First-principles data

monoclinic BeSi4O9 in #5
functional: r2SCAN
D_calc: 2.66 g/cc
energy above the lowest-energy combination of other phases: 22 meV per atom
E_coh: 6.40 eV atom⁻¹

hexagonal V3Zn2O8 in #186
functional: r2SCAN+U
D_calc: 4.99 g/cc
energy above the lowest-energy combination of other phases: 35 meV per atom

amorphous Ta90Zr10 oxide
functional: r2SCAN+rVV10
remark: a learned potential made the glass
material density: 7.440 g/cc
modulus of elasticity: 100.594 GPa
mean number of nearest neighbours around a cation: 5.776
avg. bond length: 1.981 angstrom
E_form: -3.086 eV atom⁻¹

rhombohedral Al4Pt2Mn in #166
functional: r2SCAN
D_calc: 8.54 g/cc
energy above the lowest-energy combination of other phases: -19 meV per atom
E_coh: 5.02 eV atom⁻¹
D(E_F): 0.24 per eV per atom

rhombohedral Ga2S3 in #167
functional: r2SCAN+rVV10
D_calc: 4.35 g/cc
energy above the lowest-energy combination of other phases: 154 meV per atom
E_coh: 3.72 eV atom⁻¹
experiment: Ga2S3 (Cc): cohesive energy = 3.92 eV per atom (heats of formation); Ga2S3 (α): density = 3.65 g/cm³

triclinic Nb2TaO8 in #2
functional: r2SCAN
D_calc: 5.58 g/cc
energy above the lowest-energy combination of other phases: 39 meV per atom
E_coh: 6.74 eV atom⁻¹

tetragonal InNb3 in #123
functional: r2SCAN
D_calc: 8.67 g/cc
energy above the lowest-energy combination of other phases: -29 meV per atom
E_coh: 5.51 eV atom⁻¹
D(E_F): 0.54 per eV per atom

BiRu2O6 in P-31m
functional: r2SCAN
D_calc: 7.31 g/cc
energy above the lowest-energy combination of other phases: 28 meV per atom
E_coh: 4.71 eV atom⁻¹

amorphous As31Sb15Si13Te41
functional: a learned potential
mass density ρ_m: 5.091 g/cc
total atom concentration: 31.457 atoms/nm³
mean coordination number (MCN): 2.862

monoclinic MoMg3N4 in #12
functional: r2SCAN
D_calc: 4.48 g/cc
E_coh: 4.61 eV atom⁻¹

tetragonal Ca8GeSb in #99
functional: vdW-DF-cx
D_calc: 2.43 g/cc
energy above the lowest-energy combination of other phases: 78 meV per atom
D(E_F): 0.78 per eV per atom

LaCo13 in Fm-3c
functional: r2SCAN
remark: elastically unstable
D_calc: 8.52 g/cc

monoclinic Ni3Li2F8 in #12
functional: r2SCAN+U
D_calc: 3.92 g/cc
energy above the lowest-energy combination of other phases: 41 meV per atom

monoclinic SnHgAg2Te2Se2 in #5
functional: r2SCAN+rVV10
D_calc: 6.48 g/cc
energy above the lowest-energy combination of other phases: 41 meV per atom
E_coh: 2.82 eV atom⁻¹

orthorhombic Co4Ni2MoNb in #65
functional: PBEsol
D_calc: 9.811 g/cc
mean nearest-neighbour (NN) spacing: 2.492 angstrom
a: 6.983 angstrom
b: 7.250 angstrom
cell parameter along the c axis: 3.624 angstrom
⟨d⟩ from the Ni site to its 12 NNs: 2.532 angstrom

tetragonal Au2SrO2 in #141
functional: r2SCAN
D_calc: 9.73 g/cc

tetragonal MgCN2 in #122
functional: r2SCAN+rVV10
D_calc: 3.52 g/cc
energy above the lowest-energy combination of other phases: 538 meV per atom
E_coh: 5.03 eV atom⁻¹

La2YCuO5 in P21/m
functional: r2SCAN
D_calc: 5.79 g/cc
energy above the lowest-energy combination of other phases: 125 meV per atom
E_coh: 6.44 eV atom⁻¹

rhombohedral TlPF6 in #166
functional: HSE06
D_calc: 4.512 g/cc
mean nearest-neighbour (NN) spacing: 1.801 angstrom
a: 7.639 angstrom
cell parameter along the c axis: 7.632 angstrom
⟨d⟩ from the P site to its 6 NNs: 1.613 angstrom
experiment: TlPF6 (cubic, Fm-3m): density = 4.6 g/cm³

19La2O3·34.5ZrO2·25MgO·21.4HfO2 glass
functional: r2SCAN+rVV10
remark: a learned potential made the glass
material density: 6.14 g/cc

rhombohedral Ca3Li2Ge2Te4Se2 in #166
functional: r2SCAN+rVV10
D_calc: 4.61 g/cc
energy above the lowest-energy combination of other phases: 78 meV per atom
E_coh: 3.80 eV atom⁻¹

Hf0.91Zr0.09O1.797N0.135 glass
functional: r2SCAN+rVV10
remark: a learned potential made the glass
material density: 9.25 g/cc

rhombohedral GeSc2STe3 in #160
functional: r2SCAN+rVV10
D_calc: 5.238 g/cc
mean nearest-neighbour (NN) spacing: 2.759 angstrom
a: 3.934 angstrom
cell parameter along the c axis: 40.97 angstrom
⟨d⟩ from the Sc site to its 6 NNs: 2.786 angstrom

cubic ordered FeAl1.5Ga0.5 in #227
functional: r2SCAN
D_calc: 5.484 g/cc
mean nearest-neighbour (NN) spacing: 2.432 angstrom
a: 10.83 angstrom
⟨d⟩ from the Ga site to its 12 NNs: 2.549 angstrom